Simulation summary

Task: estimate the r2SCAN+U result for CaNiCrO(PO4)2 in Pnma, #62.
Answer: effective DOS N_v (T = 300 K) 1.6e+20 per cm³, separation of the two highest valence bands in the VBM spin channel 0.00 eV and energy offset to the valence-band maximum of the other spin channel 0.38 eV

Task: estimate the r2SCAN+rVV10 result for KAuUSe3 in Cmcm, #63.
Answer: effective DOS N_v (T = 300 K) 1.3e+20 per cm³, separation of the two highest valence bands in the VBM spin channel 0.00 eV and energy offset to the valence-band maximum of the other spin channel 0.46 eV

Task: estimate the r2SCAN+U result for LiMnInF6 in P42nm, #102.
Answer: effective DOS N_v (T = 300 K) 1.5e+21 per cm³, separation of the two highest valence bands in the VBM spin channel 0.00 eV and energy offset to the valence-band maximum of the other spin channel 2.94 eV

Task: estimate the r2SCAN+U+rVV10 result for Na2TlVBr6 in P1, #1.
Answer: effective DOS N_v (T = 300 K) 2.9e+20 per cm³, separation of the two highest valence bands in the VBM spin channel 0.15 eV and energy offset to the valence-band maximum of the other spin channel 0.13 eV

Q: What does r2SCAN+U give for V3O5F in P-1, #2?
A: The effective DOS N_v (T = 300 K) is 2e+20 per cm³, the separation of the two highest valence bands in the VBM spin channel is 0.02 eV and the energy offset to the valence-band maximum of the other spin channel is 1.62 eV.

Q: What does r2SCAN+rVV10 give for Al2AmTe4 in P4/nbm, #125?
A: The effective DOS N_v (T = 300 K) is 1.7e+20 per cm³, the separation of the two highest valence bands in the VBM spin channel is 0.00 eV and the energy offset to the valence-band maximum of the other spin channel is 1.41 eV.

Q: What does r2SCAN+rVV10 give for C12H36Cl3CrO6S6 in R-3, #148?
A: The effective DOS N_v (T = 300 K) is 7.5e+20 per cm³, the separation of the two highest valence bands in the VBM spin channel is 0.15 eV and the energy offset to the valence-band maximum of the other spin channel is 0.17 eV.

Task: estimate the r2SCAN result for RhGeF6 in P-1.
Answer: effective DOS N_v (T = 300 K) 3.1e+20 per cm³, separation of the two highest valence bands in the VBM spin channel 0.28 eV and energy offset to the valence-band maximum of the other spin channel 0.12 eV